Simulation summary

Calculations on Pt<sub>4</sub>CuGa in C2/m, No. 12 with GGA-PBEsol yield a unit cell volume (Z = 2) of 170.0 Å³.
Calculations on ZrMn<sub>6</sub>GaSn<sub>5</sub> in P-6m2, No. 187 with r²SCAN yield a cell volume V of 235.9 Å³ and a number of atoms in the cell of 13.
With DFT-LDA, we obtain for YHf<sub>2</sub>Rh<sub>3</sub> in P4/mmm, No. 123 a unit-cell volume (6 atoms) of 104.3 Å³.
Calculations on SrAuIn<sub>2</sub>Ge in I4mm, No. 107 with SevenNet-l3i5 (machine-learned potential) yield a unit-cell volume of 255.3 Å³ and a number of atoms in the cell of 10.